formula	space group	functional	unit cell volume [Å³]	number of formula units Z
As1 Ga4 Sb3	Cm	PBEsol	432.1	2
NaTl-type LiCd	-	PBE	305.7	8